Calculations on ZrMn<sub>2</sub>FePt<sub>4</sub> (space group #123) with r2SCAN meta-GGA yield a magnetic moment per formula unit of 3.10 μB.

Calculations on SnClF (stannous chlorofluoride) (space group #129) with r2SCAN meta-GGA yield a magnetic moment per formula unit of 0.00 μB.

Calculations on KErS<sub>2</sub> (space group #166) with r2SCAN+rVV10 (remark: 4f moments left out) yield a magnetic moment per formula unit of 0.00 μB.

Calculations on SrMn<sub>2</sub>Sb<sub>2</sub> (space group #164) with r2SCAN+rVV10 yield a magnetic moment per formula unit of 0.00 μB.

Calculations on Pa<sub>2</sub>CuAu<sub>3</sub> (space group #69) with DFT (PBEsol) yield a magnetic moment per formula unit of 0.00 μB.

Calculations on Mg(ClO<sub>2</sub>)<sub>2</sub> (magnesium chlorite) (space group #68) with r2SCAN+rVV10 yield a magnetic moment per formula unit of 0.00 μB.

With DFT (PBEsol), we obtain for TiCo<sub>4</sub>P<sub>2</sub> (space group #136) a magnetic moment per formula unit of 0.00 μB.

Calculations on MnNi<sub>2</sub> (space group #141) with DFT-LDA yield a magnetic moment per formula unit of 4.48 μB.